crystal; symmetry; functional; remark; result
Pb2CaNBi; P4/mmm; DFT-PBEsol; -; "unit-cell volume 122.0 Å³; number of formula units Z 1"
L12 TaRh3; Pm-3m; DFT (LDA); -; "unit-cell volume (4 atoms) 55.76 Å³; volume per atom 13.94 Å³"
ordered Ga0.375Al0.625As; P3m1; DFT-r2SCAN; -; "unit-cell volume 365.2 Å³; number of atoms in the cell 16"
ZnSeF; C2; DFT-HSE06; -; unit-cell volume (12 atoms) 273.9 Å³
Li4P2O8·4H2O; P21/c; r2SCAN+rVV10; -; unit-cell volume (Z = 2) 476.3 Å³
TiPtS2Te2; P2/m; r2SCAN+D3(BJ); -; "unit-cell volume (6 atoms) 141.2 Å³; volume per atom 23.54 Å³"
RbKPdBr4; Pmmm; DFT-r2SCAN; -; "unit-cell volume 251.1 Å³; number of atoms in the cell 7"
NaNbI5Cl; P1; DFT-PBEsol; -; "unit-cell volume 286.6 Å³; number of formula units Z 1; volume per atom 35.82 Å³"
Rb2SbCl6; P4/mmm; DFT-PBE; -; "unit-cell volume 578.2 Å³; number of formula units Z 2"
Li2CuAsO4; Pmn21; DFT-PBEsol; -; "unit-cell volume 173.8 Å³; number of formula units Z 2; volume per atom 10.86 Å³"
ordered ZnGa0.5In0.5; Pmma; MACE-MPA-0 (machine-learned potential); -; "unit-cell volume (8 atoms) 154.1 Å³; volume per atom 19.27 Å³"
Ca2SnS3; P-3m1; MS1; -; "unit-cell volume 145.9 Å³; number of atoms in the cell 6"
Pb2NbSnO6; P4/mmm; SevenNet-0 (machine-learned potential); -; unit-cell volume (10 atoms) 140.5 Å³
NaLi2AsBr6; R-3; DFT-HSE06; -; unit-cell volume (hexagonal axes, 30 atoms) 827.3 Å³
PtSSe; P21/m; DFT (LDA); -; unit-cell volume (6 atoms) 109.8 Å³
Ta3C4; Immm; BEEF-vdW; doubtful: the cell's symmetry or starting geometry may have kept it from a lower structure; "unit-cell volume 147.1 Å³; number of formula units Z 2; volume per atom 10.50 Å³"